Calculated properties

[r²SCAN+D4] LiGa3GeBiSb [P3m1, #156]: magnetic moment per formula unit = 0.00 μB
[r2SCAN] Ba2TaO4 [I4/mmm, #139]: net moment = 0.00 μB per formula unit